Computed values

Within r²SCAN, hexagonal V4AuC3 (space group P6_3/mmc) is found to have a Re(ε) at 633 nm of -7.8 and an imaginary permittivity ε″ at 633 nm of 20.